{"compound": "NaIn2GaBr4", "space_group": "No. 10", "method": "r²SCAN", "mean distance from the Br site to its 6 nearest neighbours [Å]": 3.193}